Simulation summary

| Crystal | Symmetry | Method | Result |
|---|---|---|---|
| TlMoO2F3 | Imma, no. 74 | r2SCAN + spin-orbit coupling | valence-band spin splitting 0.00 meV; valence-band spin-splitting constant 0.00 eV Å; conduction-band spin splitting 0.00 meV; spin-splitting coefficient α for conduction electrons 0.00 eV Å |
| Cs2(NO2)(NO3) | Ima2, no. 46 | r2SCAN + spin-orbit coupling | valence-band spin splitting 6 meV; conduction-band spin splitting 0.00 meV |
| KPH2Cl8 | P-1, no. 2 | r2SCAN + spin-orbit coupling | valence-band spin splitting 0.00 meV; valence-band spin-splitting constant 0.00 eV Å; conduction-band spin splitting 0.00 meV; spin-splitting coefficient α for conduction electrons 0.00 eV Å |
| C10H7ClN4O7 | P-1, no. 2 | r2SCAN + spin-orbit coupling | valence-band spin splitting 0.00 meV; valence-band spin-splitting constant 0.00 eV Å; conduction-band spin splitting 0.00 meV; spin-splitting coefficient α for conduction electrons 0.00 eV Å |
| La3CuSe6 | P21/m, no. 11 | r2SCAN + spin-orbit coupling | valence-band spin splitting 0.00 meV; valence-band spin-splitting constant 0.00 eV Å; conduction-band spin splitting 0.00 meV; spin-splitting coefficient α for conduction electrons 0.00 eV Å |
| Ag2ZnSiO4 | I-4, no. 82 | r2SCAN + spin-orbit coupling | valence-band spin splitting 28 meV; conduction-band spin splitting 0.00 meV |
| InGaS2 | C2/c, no. 15 | r2SCAN + spin-orbit coupling | valence-band spin splitting 0.00 meV; valence-band spin-splitting constant 0.00 eV Å; conduction-band spin splitting 0.00 meV; spin-splitting coefficient α for conduction electrons 0.00 eV Å |
| RbCeS2Cl | P21/m, no. 11 | r2SCAN + spin-orbit coupling | valence-band spin splitting 0.00 meV; valence-band spin-splitting constant 0.00 eV Å; conduction-band spin splitting 0.00 meV; spin-splitting coefficient α for conduction electrons 0.00 eV Å |
| P2N7H12Cl | P-1 | r2SCAN + spin-orbit coupling | valence-band spin splitting 0.00 meV; valence-band spin-splitting constant 0.00 eV Å; conduction-band spin splitting 0.00 meV; spin-splitting coefficient α for conduction electrons 0.00 eV Å |
| InSb3S6 | Cmc21, no. 36 | r2SCAN + spin-orbit coupling | valence-band spin splitting 23 meV; conduction-band spin splitting 0.00 meV; spin-splitting coefficient α for conduction electrons 0.18 eV Å |
| BaSrZn2O2Te2 | P3m1, no. 156 | r2SCAN + spin-orbit coupling | valence-band spin splitting 0.00 meV; conduction-band spin splitting 5 meV; spin-splitting coefficient α for conduction electrons 0.30 eV Å |
| Li2CaMgCl6 | R3 | r2SCAN + spin-orbit coupling | valence-band spin splitting 0.00 meV; conduction-band spin splitting 0.00 meV |
| Na3La2YS6 | C2/m, no. 12 | r2SCAN + spin-orbit coupling | valence-band spin splitting 0.00 meV; valence-band spin-splitting constant 0.00 eV Å; conduction-band spin splitting 0.00 meV; spin-splitting coefficient α for conduction electrons 0.00 eV Å |
| Li2SrGeSe4 | I-42m, no. 121 | r2SCAN + spin-orbit coupling | valence-band spin splitting 0.00 meV; valence-band spin-splitting constant 0.10 eV Å; conduction-band spin splitting 0.00 meV |
| Hg3Ta2(SO4)F10 | Fdd2, no. 43 | r2SCAN + spin-orbit coupling | valence-band spin splitting 0.00 meV; conduction-band spin splitting 0.00 meV; spin-splitting coefficient α for conduction electrons 0.10 eV Å |
| K2Nb3Cl9 | C2/m, no. 12 | r2SCAN + spin-orbit coupling | valence-band spin splitting 0.00 meV; valence-band spin-splitting constant 0.00 eV Å; conduction-band spin splitting 0.00 meV; spin-splitting coefficient α for conduction electrons 0.00 eV Å |
| Ba2Pb(OH)6 | R-3, no. 148 | r2SCAN + spin-orbit coupling | valence-band spin splitting 0.00 meV; valence-band spin-splitting constant 0.00 eV Å; conduction-band spin splitting 0.00 meV; spin-splitting coefficient α for conduction electrons 0.00 eV Å |
| C8H9NO2S | P-1, no. 2 | r2SCAN + spin-orbit coupling | valence-band spin splitting 0.00 meV; valence-band spin-splitting constant 0.00 eV Å; conduction-band spin splitting 0.00 meV; spin-splitting coefficient α for conduction electrons 0.00 eV Å |
| La5O4F7 | C2 | r2SCAN + spin-orbit coupling | valence-band spin splitting 0.00 meV; conduction-band spin splitting 0.00 meV |
| CdSbAt | P21/m, no. 11 | r2SCAN + spin-orbit coupling | valence-band spin splitting 0.00 meV; valence-band spin-splitting constant 0.00 eV Å; conduction-band spin splitting 0.00 meV; spin-splitting coefficient α for conduction electrons 0.00 eV Å |
| HgZnSe2 | R3m, no. 160 | r2SCAN + spin-orbit coupling | valence-band spin splitting 4 meV; valence-band spin-splitting constant 0.10 eV Å; conduction-band spin splitting 0.00 meV; spin-splitting coefficient α for conduction electrons 0.23 eV Å |
| SrZnPF | P4/nmm, no. 129 | r2SCAN + spin-orbit coupling | valence-band spin splitting 0.00 meV; valence-band spin-splitting constant 0.00 eV Å; conduction-band spin splitting 0.00 meV; spin-splitting coefficient α for conduction electrons 0.00 eV Å |
| CsGeBrF2 | P21/m, no. 11 | r2SCAN + spin-orbit coupling | valence-band spin splitting 0.00 meV; valence-band spin-splitting constant 0.00 eV Å; conduction-band spin splitting 0.00 meV; spin-splitting coefficient α for conduction electrons 0.00 eV Å |
| K2NaTlP2 | Ibam, no. 72 | r2SCAN + spin-orbit coupling | valence-band spin splitting 0.00 meV; valence-band spin-splitting constant 0.00 eV Å; conduction-band spin splitting 0.00 meV; spin-splitting coefficient α for conduction electrons 0.00 eV Å |
| K2SeO4 | Fddd, no. 70 | r2SCAN + spin-orbit coupling | valence-band spin splitting 0.00 meV; valence-band spin-splitting constant 0.00 eV Å; conduction-band spin splitting 0.00 meV; spin-splitting coefficient α for conduction electrons 0.00 eV Å |
| CsTlSnBr6 | P312, no. 149 | r2SCAN + spin-orbit coupling | valence-band spin splitting 76 meV; conduction-band spin splitting 0.00 meV |
| Tl2Ca3O6 | Pbam, no. 55 | r2SCAN + spin-orbit coupling | valence-band spin splitting 0.00 meV; valence-band spin-splitting constant 0.00 eV Å; conduction-band spin splitting 0.00 meV; spin-splitting coefficient α for conduction electrons 0.00 eV Å |
| Na2PtC2 | P-3m1, no. 164 | r2SCAN + spin-orbit coupling | valence-band spin splitting 0.00 meV; valence-band spin-splitting constant 0.00 eV Å; conduction-band spin splitting 0.00 meV; spin-splitting coefficient α for conduction electrons 0.00 eV Å |
| SrCu2S2 | I41/amd, no. 141 | r2SCAN + spin-orbit coupling | valence-band spin splitting 0.00 meV; valence-band spin-splitting constant 0.00 eV Å; conduction-band spin splitting 0.00 meV; spin-splitting coefficient α for conduction electrons 0.00 eV Å |
| C16H14F2O3S | P1 | r2SCAN + spin-orbit coupling | valence-band spin splitting 0.00 meV; conduction-band spin splitting 0.00 meV |
| Ca6Ge2O | Fm-3m, no. 225 | r2SCAN + spin-orbit coupling | valence-band spin splitting 0.00 meV; valence-band spin-splitting constant 0.00 eV Å; conduction-band spin splitting 0.00 meV; spin-splitting coefficient α for conduction electrons 0.00 eV Å |
| FrAgS | Cmcm | r2SCAN + spin-orbit coupling | valence-band spin splitting 0.00 meV; valence-band spin-splitting constant 0.00 eV Å; conduction-band spin splitting 0.00 meV; spin-splitting coefficient α for conduction electrons 0.00 eV Å |